DFT results

| Crystal | Symmetry | System | Theory | Remark | Result |
|---|---|---|---|---|---|
| Sc2GeTe | R-3m | - | PBEsol | - | lowest zone-centre optic mode frequency (negative when imaginary) 127.0 cm⁻¹; basal-plane ρe-ph at 300 K 19.13 μΩ cm; c-axis resistivity due to electron-phonon scattering at 300 K 20.54 μΩ cm; e-ph coupling constant 0.123; 300 K electron mean free path 20.59 nm |
| Zn0.767Hf0.233Rh | Pm-3m | random substitutional alloy | r2SCAN | - | mean nearest-neighbour Hf–Rh distance 2.68 Å; mean nearest-neighbour Zn–Rh distance 2.63 Å |
| rhombohedral Li2Ba2TeO6 | R-3m | - | HSE06 | - | calculated band gap 4.66 eV |
| Ca2AlGe | Amm2 | - | r2SCAN | - | absorption cross section per unit volume of a small sphere in water from 400 to 700 nm 17 μm²/μm³; absorption cross section per unit volume of a small sphere in water from 700 to 1350 nm 5.0 μm²/μm³ |
| triclinic CsB3S5 | P1 | - | HSE06+BSE | - | binding energy Eb of the lowest-energy direct exciton 1.043 eV; optical gap (lowest bright exciton) 2.836 eV |
| melt-quenched amorphous 68.4TiO2–15HfO2–7Nb2O5–9.6SiO2 (mol%) | - | - | r2SCAN+rVV10 | a learned potential made the glass | isochoric specific heat capacity from harmonic phonons at 500 K 0.645 kJ/(kg K); isochoric specific heat capacity from harmonic phonons at 600 K 0.671 kJ/(kg K) |
| orthorhombic vanadium rhenium sulfide (VReS4) | Pmma | - | r2SCAN+rVV10 | - | modulus of rigidity 39 GPa; Young's modulus 96 GPa |
| monoclinic Ba2AsF7 | C2/c | - | r2SCAN | - | conduction-band Fröhlich electron–phonon coupling constant 11.6; hole Fröhlich parameter αh 19.3; effective LO phonon energy ħω_LO 42 meV |
| beta-gallium(III) oxide | C2/m | S_O–Mg_Ga | PBE0 | S_O(+4) may not be converged; the host may rearrange around S_O(+4) | pairing energy ((Mg_Ga–S_O)^{3+} from Mg_Ga^{1-} + S_O^{4+}, positive = bound) 1.99 eV |
| trigonal cesium hexafluorozirconate (Cs2ZrF6) | P-3m1 | V_F | DD-RSH-CAM | - | (1+/0) charge transition level above the VBM 10.03 eV; donor ionization energy (1+/0) 3.27 eV; acceptor ionization energy (0/1−) 11.72 eV; (0/1−) charge transition level below the CBM 1.58 eV |
| Rb3Tb2DyO6 | C2/m | - | HSE06 | 4f levels left out | calculated minimum direct band gap 5.14 eV |
| IrPd3Ga4 | R3 | - | r2SCAN | - | plasma energy 4.14 eV; root-mean-square Fermi velocity 5.00 ×10⁵ m/s; resistivity–mean free path product (ρλ) 14.9 ×10⁻¹⁶ Ω m²; lowest free-carrier plasma energy 3.70 eV; highest plasma frequency ωp in any direction 4.91 eV; figure of merit ρλ along the optimal transport axis 11.2 ×10⁻¹⁶ Ω m² |
| monoclinic intermetallic Pd3AgAuSn | Pm | - | MACE-MPA-0 (machine-learned potential) | - | volume 17.0 Å³ per atom |
| trigonal intermetallic NiCuSn2(11-20) surface | P-3m1 | 8.0 Å thick | PBEsol | - | specific surface energy 1.27 J/m2 |
| cubic intermetallic MgZrPt2(100) surface | Fm-3m | top layer a half-occupied layer of Pt, then MgZr | r2SCAN | - | mean of the two principal surface stresses (tension positive) 1.8 N/m |
| orthorhombic lithium tantalum niobium oxide (Li2TaNbO6) | Amm2 | +0.5% (001) biaxial strain | PBEsol | - | lowest zone-centre optic mode frequency (negative when imaginary) 69.09 cm⁻¹; orientation-averaged phonon thermal conductivity at 300 K 4.530 W/(m K); κl,avg (300 K, no isotope scattering) 4.570 W/(m K) |
| K2AgAuTe2 | P-6m2 | - | PBEsol | - | N(E) within ~0.2 eV of EF 0.029 states/eV per atom; G_Hill 15.57 GPa; Hill Young's modulus EH 39.75 GPa; C11 86.02 GPa; C12 46.43 GPa; C13 10.56 GPa |
| trigonal Co2SeS3 | P-3m1 | - | r2SCAN+rVV10 | - | Co-3d N(EF) per eV per Co atom 0.78; Se-4p N(EF) per eV per Se atom 0.94; S-3p N(EF) per eV per S atom 0.55 |
| orthorhombic zirconium selenide (Zr3Se4) | Cmmm | - | r2SCAN | - | hyperbolic bandwidth 0.00 eV; ⟨ε2^inter⟩ (800–2500 nm) 22 |
| trigonal InSiTe3(0001) surface | P-31m | top layer 3 Te, then Si, from the bulk band edges | HSE06 | - | surface IP 5.53 eV |
| orthorhombic intermetallic Ba3ZnGa | Cmcm | - | r2SCAN+rVV10 | - | single-crystal elastic constant C11 43.9 GPa; single-crystal elastic constant C12 9.1 GPa; single-crystal elastic constant C13 6.0 GPa; single-crystal elastic constant C22 24.5 GPa; single-crystal elastic constant C23 9.1 GPa; single-crystal elastic constant C33 44.0 GPa |
| orthorhombic yttrium scandium nitride (Y3Sc4N7) | Immm | V_Y^{0} (site 2 of 2), supercell of 28 atoms | PBEsol+SOC | - | cell spin magnetic moment 0.987 μB; highest spin moment of any atom 0.184 μB; largest single-atom μ_orb (magnitude) 0.001 μB |
| orthorhombic barium gold phosphide (BaAu2P4) | Fddd | (001) face, top layer a half-occupied layer of Ba, then 2 P | r2SCAN | - | change in distance of the outermost Ba atoms from the slab midplane on relaxation -0.69 Å |
| trigonal manganese nitride (Mn12N5) | P-31m | - | r2SCAN | - | Mn 3d electron count per atom (filled states) 5.5; occupied Mn 3d band centre relative to EF -3.22 eV; N 2p electron count per atom (filled states) 4.4; occupied N 2p band centre relative to EF -6.08 eV |
| TiTa2W8 | C2/m | - | PET-MAD-S 1.6 (machine-learned potential) | - | G_Hill 97.89 GPa; Hill Young's modulus EH 253.7 GPa; isotropic Poisson ratio (VRH) 0.296; speed of sound (longitudinal, polycrystalline) 4.402 km s⁻¹; transverse sound velocity vt of the polycrystalline aggregate 2.370 km s⁻¹; θD from elastic constants 310.8 K |
| ThSi2-type barium digermanide | I41/amd | - | vdW-DF-cx | - | formation energy -0.59 eV/atom |
| tetragonal Ag2CuPSe4 | I-4 | electron carriers | r2SCAN + spin-orbit coupling | The undoped crystal's own electrons and holes change the coefficient by 10 μV/K or more up to 10¹⁸ per cm³ at 900 K, and the second set's often at heavier doping and lower temperature too. Those values hang on the gap, and on giving electrons and holes the same relaxation time. r2SCAN usually makes a gap too narrow. HSE06 gives these bands a gap of 1.22 eV | thermopower at 300 K for a doping level of 1e+18 cm⁻³ -211 μV/K; thermopower at 300 K for a doping level of 1e+19 cm⁻³ -74 μV/K; thermopower at 300 K for a doping level of 1e+20 cm⁻³ -36 μV/K |
| 211 MAX phase vanadium aluminum carbide | - | C_Al^{0}, supercell of 32 atoms | r2SCAN | - | N(E) within ~0.4 eV of EF 0.584 states/eV per atom |
| Ba2CuPtO6 | P-3m1 | - | r2SCAN | - | density of states at the Fermi level with spin-orbit coupling 0.42 per eV per atom |
| monoclinic TlUSe2Cl | P21/m | - | r2SCAN+rVV10 | - | net spin moment 0.00 μB/atom |
| trigonal AgBiTeSe | P3m1 | - | r2SCAN+rVV10 | - | ρ 7.27 g/cm³; E_coh per atom 2.96 eV/atom |
| rhombohedral BaTiO3 (11-20) deposited on BaZnO2 (01-12) | - | - | r2SCAN+rVV10 | - | interfacial work of separation 2.10 J/m2; shortest nearest-neighbor distance across the interface 1.97 Å; potential step due to the interface dipole 0.466 eV |